Within r2SCAN with HSE06 band edges, Cr_Er in NaErO2 (space group C2/c, No. 15) (4e (0, 0.31, 0.25), under optimal growth conditions for forming this defect) is found to have a formation energy (EF = Eg/2) of 1.02 eV.
Va_Cd in CdAlAsSe (space group R3m, No. 160) (in the growth environment that most promotes this defect) was studied in r2SCAN+rVV10 with HSE06 band edges (remark: further charges may be stable), where its formation energy (EF = Eg/2) equals 1.51 eV.
Within r2SCAN+rVV10 with HSE06 band edges, Sn_In in InGa2Sb3 (space group Cc, No. 9) (in the growth environment that most promotes this defect) is found to have a formation energy (EF = Eg/2) of 0.25 eV.
Ge_B in high-temperature LaBO3 (in the growth environment that most promotes this defect) was studied in r2SCAN with HSE06 band edges, where its formation energy (EF = Eg/2) equals 1.06 eV.
Mg_i in KMgP3O9 (space group P-6c2, No. 188) (in the growth environment that most promotes this defect) was studied in r2SCAN with HSE06 band edges (remark: further charges may be stable), where its formation energy (EF = Eg/2) equals 2.89 eV.
C_Bi in Sr2MgBiSb (space group Cmc21, No. 36) (in the growth environment that most promotes this defect) was studied in r2SCAN+rVV10 with HSE06 band edges (remark: further charges may be stable), where its formation energy (EF = Eg/2) equals 2.54 eV.
Sr_In in Sr2InNbO6 (space group P21/c, No. 14) (in the growth environment that most promotes this defect) was studied in r2SCAN with HSE06 band edges (remark: further charges may be stable), where its formation energy (EF = Eg/2) equals 0.45 eV.
Within r2SCAN+rVV10 with HSE06 band edges, P on S's site in BaPdS2 (space group Cmcm) (in the growth that favours it most) is found to have a formation energy (EF = Eg/2) of 2.15 eV.
Within r2SCAN with HSE06 band edges, interstitial H in Tm3B5O12 (space group Pmna) (in the growth that favours it most) is found to have a formation energy (EF = Eg/2) of 1.16 eV.
Within r2SCAN with HSE06 band edges, Si_Ga in InGa3N4 (space group P3m1, No. 156) (1b: 1/3, 2/3, 0.74, μi fixed by equilibrium with the host's decomposition phases) is found to have a formation energy (EF = Eg/2) of -0.33 eV.
Sb_Ge in MgGeN2 (space group Cm, No. 8) (2a site at x = 0.5, y = 0, z = 0.51, in equilibrium with the competing phases the host would decompose into) was studied in r2SCAN with HSE06 band edges (remark: further charges may be stable), where its formation energy (EF = Eg/2) equals 1.93 eV.
F on Se's site in AgCuCdSnSe4 (space group I-4) (in the growth that favours it most) was studied in r2SCAN+rVV10 with HSE06 band edges (remark: further charges may be stable), where its formation energy (EF = Eg/2) equals 1.19 eV.
Within r2SCAN with HSE06 band edges, Er on Ag's site in Ag2MgSiSe3S (space group Cm) (in the growth that favours it most) (remark: further charges may be stable) is found to have a formation energy (EF = Eg/2) of 2.45 eV.
Within r2SCAN with HSE06 band edges, N on Sb's site in Zr2Pt2GaSb (space group I-42d) (in the growth that favours it most) is found to have a formation energy (EF = Eg/2) of 5.34 eV.
Within r2SCAN with HSE06 band edges, As_Sn in AgSnO(AsO4) (space group C2/c, No. 15) (chemical potentials set by the host's decomposition products) (remark: further charges may be stable) is found to have a formation energy (EF = Eg/2) of 0.74 eV.
Within r2SCAN with HSE06 band edges, Ba_K in KNaNdTaO5 (space group P4/nmm, No. 129) (in the growth environment that most promotes this defect) (remark: further charges may be stable) is found to have a formation energy (EF = Eg/2) of -0.82 eV.
H_i in BaSb2Se4 (space group P21/c, No. 14) (in the growth environment that most promotes this defect) was studied in r2SCAN+rVV10 with HSE06 band edges, where its formation energy (EF = Eg/2) equals 1.35 eV.
Within r2SCAN with HSE06 band edges, Br_Se in Sc2Se2S (space group C2/m, No. 12) (in the growth environment that most promotes this defect) is found to have a formation energy (EF = Eg/2) of -0.14 eV.
Sn_Se in Ag2SnSe3 (space group Imm2, No. 44) (2b (0 0.5 0.27), allowed μi giving the lowest defect E_form) was studied in r2SCAN+rVV10 with HSE06 band edges, where its formation energy (EF = Eg/2) equals 1.84 eV.
In_Zn in CuZn3InS5 (space group P1, No. 1) (Wyck. 1a, frac. coords. 0.0 0.2 0.4, most defect-favoring growth limit) was studied in r2SCAN with HSE06 band edges, where its formation energy (EF = Eg/2) equals 0.07 eV.
H vacancy in C8H4F3N (space group P21/c) (site 4e at 0.1 0.15 0.89, in equilibrium with the phases into which the crystal would decompose) was studied in r2SCAN+rVV10 with HSE06 band edges, where its formation energy (EF = Eg/2) equals 1.57 eV.
Within r2SCAN+rVV10 with HSE06 band edges, Te on Cd's site in Cd2TeSe (space group P-4m2) (in the growth that favours it most) (remark: further charges may be stable) is found to have a formation energy (EF = Eg/2) of 1.49 eV.
Y_Bi in YBiSe3 (space group P21/m, No. 11) (in the growth environment that most promotes this defect) was studied in r2SCAN+rVV10 with HSE06 band edges, where its formation energy (EF = Eg/2) equals -0.06 eV.
Within r2SCAN with HSE06 band edges, K_Ba in BaHfN2 (space group P4/nmm, No. 129) (in the growth environment that most promotes this defect) is found to have a formation energy (EF = Eg/2) of 0.98 eV.
Va_Te in Mg3CdTe4 (space group P-43m, No. 215) (in the growth environment that most promotes this defect) was studied in r2SCAN+rVV10 with HSE06 band edges, where its formation energy (EF = Eg/2) equals 2.46 eV.
Va_Fe in filled skutterudite CeFe4P12 (in the growth environment that most promotes this defect) was studied in r2SCAN with HSE06 band edges, where its formation energy (EF = Eg/2) equals 3.18 eV.
Within r2SCAN with HSE06 band edges, Li_Sr in Sr2YAg5S6 (space group C2/m, No. 12) (in the growth environment that most promotes this defect) is found to have a formation energy (EF = Eg/2) of 0.20 eV.
Within r2SCAN with HSE06 band edges, C_N in Sr2NF (space group Fd-3m, No. 227) (in the growth environment that most promotes this defect) (remark: further charges may be stable) is found to have a formation energy (EF = Eg/2) of 3.01 eV.
Va_Al in Al2SiTe (space group I-42d, No. 122) (in the growth environment that most promotes this defect) was studied in r2SCAN+rVV10 with HSE06 band edges, where its formation energy (EF = Eg/2) equals 2.47 eV.
Sc on Tb's site in Rb2TbScTe4 (space group P2/m) (in the growth that favours it most) was studied in r2SCAN+rVV10 with HSE06 band edges, where its formation energy (EF = Eg/2) equals -0.08 eV.
Within r2SCAN with HSE06 band edges, O_i in BaMg(CO3)2 (space group R-3, No. 148) (in the growth environment that most promotes this defect) (remark: further charges may be stable) is found to have a formation energy (EF = Eg/2) of 1.85 eV.
Mo_i in Y2Mo4O15 (space group P21/c, No. 14) (in the growth environment that most promotes this defect) was studied in r2SCAN with HSE06 band edges, where its formation energy (EF = Eg/2) equals 2.13 eV.